Calculated properties

| Compound | Case | Theory | Remark | Maximum stable charge [e] | Lowest stable charge state [e] |
|---|---|---|---|---|---|
| hexagonal germanium dioxide | N_O-H_i pair | HSE | shallow levels aren't counted | 2 | 0 |